{"compound": "Y dissolved in Ru", "method": "DFT-r2SCAN", "sensitivity of stacking-fault energy to solute concentration [mJ/m² per at.%]": -43.984, "pure-metal stacking-fault energy [mJ/m²]": 702.062, "volume change per solute atom [Å^3]": 9.905}
{"compound": "Sc in Ag", "method": "DFT-r2SCAN", "sensitivity of stacking-fault energy to solute concentration [mJ/m² per at.%]": 0.117, "pure-metal stacking-fault energy [mJ/m²]": 18.212, "volume change per solute atom [Å^3]": 3.355}